Computed values

ZrNb3Si2Ge2 in Pmm2
functional: PET-OMat-S (machine-learned potential)
remark: doubtful: it relaxed to a cell whose proportions differ from the given one's by over 8%
conventional cell volume: 138.1 Å³
number of formula units Z: 1

Sc3Ga2Al3P8 in Cmm2
functional: PET-MAD-S 1.6 (machine-learned potential)
conventional cell volume: 721.7 Å³
number of atoms in the cell: 32
volume per atom: 22.55 Å³

TiMo2S4 in C2/m
functional: DFT (r2SCAN)
conventional cell volume: 235.8 Å³
number of atoms in the cell: 14
volume per atom: 16.84 Å³

ZrPb in Pm-3m
functional: PET-OMat-S (machine-learned potential)
conventional cell volume: 48.30 Å³
number of formula units Z: 1

Sn3Ge5 in P3m1
functional: PET-OMat-S (machine-learned potential)
conventional cell volume (8 atoms): 229.1 Å³

HfZrIn in P4/nmm
functional: BEEF-vdW
conventional cell volume (Z = 2): 141.1 Å³
volume per atom: 23.52 Å³

K3Au3Bi2 in P-6m2
functional: PET-OMat-S (machine-learned potential)
conventional cell volume (8 atoms): 252.8 Å³

Cs2AgGeBr5Cl in I4mm
functional: DFT (r2SCAN)
conventional cell volume (Z = 2): 631.8 Å³

AlSiTe3 in R-3
functional: r²SCAN+rVV10
conventional cell volume (hexagonal axes, 30 atoms): 869.1 Å³
volume per atom: 28.97 Å³

CSi7 in I-42m
functional: PET-MAD-S 1.6 (machine-learned potential)
conventional cell volume: 274.0 Å³
number of atoms in the cell: 16
volume per atom: 17.13 Å³

P2S3 in R-3m
functional: rVV10
conventional cell volume (hexagonal axes): 283.7 Å³
number of atoms in the cell: 15

K2SnCl6 in P2_1/c
functional: DFT (PBEsol)
conventional cell volume: 499.2 Å³
number of atoms in the cell: 18
volume per atom: 27.73 Å³

K2In2AsP in P-1
functional: r²SCAN+D3(BJ)
conventional cell volume: 353.2 Å³
number of atoms in the cell: 12

CaS2 in Immm
functional: DFT (LDA)
conventional cell volume: 129.7 Å³
number of atoms in the cell: 6
volume per atom: 21.62 Å³

Cr4O5S in P321
functional: r²SCAN+U
conventional cell volume: 322.2 Å³
number of atoms in the cell: 30

Ag5In3 in C2/m
functional: hybrid DFT (HSE06)
remark: doubtful: the cells may differ in a second way, such as a distortion that only some of them made, so their differences needn't come from the stated change
conventional cell volume: 317.0 Å³
number of formula units Z: 2
volume per atom: 19.81 Å³

Mn2Ge in P-62m
functional: MACE-MPA-0 (machine-learned potential)
remark: doubtful: it relaxed to a cell whose proportions differ from the given one's by over 8%
conventional cell volume (Z = 3): 122.3 Å³

La2NiIn4Ge2 in I4/mmm
functional: MACE-MPA-0 (machine-learned potential)
conventional cell volume: 440.6 Å³
number of atoms in the cell: 18

Hf4CrN5 in R-3m
functional: DFT (PBEsol)
conventional cell volume (hexagonal axes, 30 atoms): 322.8 Å³

Ti3Si in I4/mmm
functional: BEEF-vdW
conventional cell volume (Z = 2): 125.4 Å³

GaAlAsSb in Pmm2
functional: DFT (PBEsol)
conventional cell volume: 102.9 Å³
number of formula units Z: 1
volume per atom: 25.72 Å³

rock-salt SrTe in Fm-3m
functional: DFT (PBEsol)
conventional cell volume: 289.3 Å³
number of atoms in the cell: 8

CoGa2O4 in Imma
functional: vdW-DF-cx
conventional cell volume (Z = 4): 286.7 Å³

MoPt2Co in Cmcm
functional: EAM (force field)
conventional cell volume (Z = 4): 228.7 Å³
volume per atom: 14.29 Å³